Calculations on Cr3NiP2 (Pmc21) with r2SCAN meta-GGA yield a unit cell volume of 147.2 Å³ and a number of formula units Z of 2.
Calculations on Cd2P3Cl (C2/c) with SevenNet-l3i5+D3(BJ) (machine-learned potential) yield a unit cell volume (Z = 4) of 524.0 Å³.
With DFT (PBEsol), we obtain for orthorhombic Sn (Cmce) a unit cell volume (8 atoms) of 238.4 Å³.
Calculations on TiTa3 (C2/m) with SevenNet-l3i5 (machine-learned potential) yield a unit cell volume (8 atoms) of 143.3 Å³.